Computed values

* MgCuHfO4 (space group Imma): DFT (r2SCAN) a 6.087 Å, lattice parameter b 6.348 Å, lattice parameter c 8.279 Å, calculated density 6.858 g/cm³, mean nearest-neighbour distance 2.021 Å, avg. distance from Hf to its 6 NNs 2.077 Å